Simulation summary

Mn₄B₂S₆O₂₅ (space group P-3, no. 147) by HSE06 → calculated bandgap energy 6.60 eV
YCsSiS₄ (space group P2₁, no. 4) by HSE06 → calculated bandgap energy 3.91 eV; vs measured: YCsSiS4 (orthorhombic): band gap 3.8 eV
Gd-Rh-Cd compound Gd₄RhCd (space group F-43m, no. 216) by r2SCAN → calculated bandgap energy 0.00 eV
yttrium rhodium platinum germanide (YRhPt₂Ge₂) (space group P-3m1, no. 164) by r2SCAN → calculated bandgap energy 0.00 eV